BaSr3Sn2 (Pmc21) by r2SCAN → electron Frohlich coupling 0.489, electron polaron binding 6.9 meV, electron polaron mass 0.20 m_e, hole Frohlich coupling 0.638, hole polaron binding 9.0 meV, hole polaron mass 0.29 m_e
BaVN2 (Cmce) by r2SCAN → electron Frohlich coupling 1.19, electron polaron binding 36 meV, hole Frohlich coupling 0.930, hole polaron binding 28 meV, hole polaron mass 1.7 m_e, mean longitudinal polar phonon 29 meV